SrFeF5 (Cm) | r2SCAN+U | magnetic moment 0.00 μB/formula unit
FeCoPd₄ (No. 123) | DFT (PBEsol) | magnetic moment 6.36 μB/formula unit
Cs₃FeO₄ (No. 62) | r2SCAN+U (remark: the magnetic order is undecided) | magnetic moment 0.00 μB/formula unit
SrFeO₂ (No. 123) | DFT (PBEsol) (remark: other calculations of this phase find no net moment) | magnetic moment 3.02 μB/formula unit